{"formula": "GaHf2P", "sg": "#63", "xc": "PBEsol", "remark": "without LO-TO splitting", "highest-frequency Γ mode without LO–TO splitting [cm-1]": 412}
{"formula": "BaCd3Zn", "sg": "#107", "xc": "HSE06", "remark": "without LO-TO splitting", "highest-frequency Γ mode without LO–TO splitting [cm-1]": 127}
{"formula": "Sn2Te5Zn3", "sg": "#12", "xc": "r2SCAN", "remark": "without LO-TO splitting", "highest-frequency Γ mode without LO–TO splitting [cm-1]": 138}
{"formula": "LaCu2BiO2S2", "sg": "Cmm2", "xc": "SevenNet-0 (machine-learned potential)", "remark": "without LO-TO splitting", "highest-frequency Γ mode without LO–TO splitting [cm-1]": 497}